Computed values

formula  symmetry  case  method  remark  result
YBO2Te  Cmc2_1, No. 36  at 300 K  DFT (r2SCAN)  -  third- to second-order force ratio F3/F2 in percent at classical thermal displacements 14
film of hexagonal cobalt(10-11) on thorium(IV) phosphide (110)  -  -  r²SCAN+rVV10  this method failed a lab check: work of separation  ideal work of separation (W_sep) 3.00 J m⁻²
PbNiF6  R-3, No. 148  (01-12) slab  r²SCAN+U  -  surface IP 9.5 eV
BaCaMgP2  Cmc2_1, No. 36  -  r²SCAN+rVV10  -  vibrational free energy at 50 K 35 meV/atom; vibrational free energy at 100 K 32 meV/atom; vibrational free energy at 200 K 15 meV/atom; vibrational free energy at 298 K -13 meV/atom; vibrational free energy at 600 K -139 meV/atom; vibrational free energy at 1000 K -366 meV/atom
CuSiAsS  R3m  -  MACE-MPA-0+D3(BJ) (machine-learned potential)  -  VRH shear modulus G 31.81 GPa; Young's modulus E in the Hill approximation 84.92 GPa; elastic stiffness coefficient c11 134.4 GPa; elastic stiffness coefficient c12 68.11 GPa; elastic stiffness coefficient c13 51.55 GPa; elastic stiffness coefficient c33 159.8 GPa
Eu2PI  R-3m, No. 166  (10-11) slab, terminated by a half layer of I, with Eu beneath  r²SCAN+rVV10  -  μ_loc (topmost Eu atoms) 6.84 Bohr magnetons
Sr5CaAl2O8F2  Fmm2  -  DFT (r2SCAN)  -  average volume per atom 14 Å³ per atom
Rb2WBr2F4  I4/mmm  -  r²SCAN+U+rVV10  -  E(VB) − E(VB−1) in the spin channel of the valence-band maximum 0.00 eV
MgPd2Zn3  C2/c  -  DFT (r2SCAN)  -  reflectance at 450 nm 48 %; reflectance at 550 nm 58 %; reflectance at 633 nm 70 %; reflectance at 650 nm 71 %
K3La3ZrS8  R-3m  -  r²SCAN+rVV10  -  energy above the convex hull 34 meV/atom; cohesive energy Ec 5.18 eV atom⁻¹; ρ 3.34 g/cm3
In2Sn2Se5  C2/m  -  r²SCAN+rVV10  -  pressure derivative of the band gap -116 meV/GPa; calculated band gap volume deformation potential 1.99 eV; K 17.2 GPa
AcZrNbO6  P2/m  -  PBE0  -  calculated direct gap Eg^dir 5.98 eV; bandgap calculated with spin–orbit coupling (SOC) 5.83 eV; ρ 6.25 g/cm3; E_compound − E_competing phases 42 meV/atom
Te3SeO8  P-1, No. 2  -  the Bethe-Salpeter equation (on r²SCAN's bands, from G0W0's gap)  -  calculated first bright exciton energy (based on the G0W0 gap) 4.14 eV
PdAu2Bi2Sb2  C2/m, No. 12  -  r²SCAN+rVV10  -  4d orbital population per Pd atom (occupied states) 9.3; barycentre of the filled part of the Pd 4d band referenced to the Fermi energy -3.51 eV; 5d orbital population per Au atom (occupied states) 9.6; barycentre of the filled part of the Au 5d band referenced to the Fermi energy -4.85 eV; 6s orbital population per Bi atom (occupied states) 1.9; barycentre of the filled part of the Bi 6s band referenced to the Fermi energy -11.04 eV
Hf2TaMn3  R-3m  -  MACE-MPA-0 (machine-learned potential)  -  formation energy -0.3 eV atom⁻¹
Zr2TaSi2  P4/mbm  -  DFT (r2SCAN)  -  shear modulus G 116 GPa; elastic modulus 282 GPa; transverse contraction ratio 0.22; ρ 7.91 g/cm3; K 164 GPa; A^U 0.20
HfZr2NbN  P4/mmm, No. 123  -  DFT (r2SCAN)  -  5d-projected local density of states at the Fermi level per eV per hafnium atom 0.44; 4d-projected local density of states at the Fermi level per eV per zirconium atom 0.48; 4d-projected local density of states at the Fermi level per eV per niobium atom 0.91; 2p-projected local density of states at the Fermi level per eV per nitrogen atom 0.029
Pd4Au5Zn  P4/mmm, No. 123  -  DFT (r2SCAN)  -  electronic density of states N(EF) with SO coupling 0.44 per eV per atom
Y4ZnSi3  Pmm2, No. 25  -  DFT (r2SCAN)  -  elastic stiffness C11 167 GPa; elastic stiffness C12 58.5 GPa; elastic stiffness C13 30.9 GPa; elastic stiffness C22 142 GPa; elastic stiffness C23 49.5 GPa; elastic stiffness C33 172 GPa
La3CuSnSe7  P6_3, No. 173  -  hybrid DFT (HSE06)  -  calculated direct gap Eg^dir 2.23 eV
Ba4Hg3Tl  I4/mmm  -  DFT (r2SCAN)  -  5d-projected local density of states at the Fermi level per eV per barium atom 0.73; 5d-projected local density of states at the Fermi level per eV per mercury atom 0.013; 6s-projected local density of states at the Fermi level per eV per thallium atom 0.040; 6p-projected local density of states at the Fermi level per eV per thallium atom 1.17
Pt8Au  Immm  -  DFT (r2SCAN)  -  average volume per atom 16 Å³ per atom
amorphous 46HfO2–37TiO2–17ZrO2 (mol%)  -  -  r²SCAN+rVV10  a learned potential made the glass  mass density 6.864 g/cm3; Young's modulus E 136.445 GPa; average cation coordination number 6.220; average bond length 2.063 angstrom; formation energy -3.547 eV atom⁻¹
Ca2GaVO6  P21/c  -  DFT (r2SCAN)  -  formation energy -2.8 eV atom⁻¹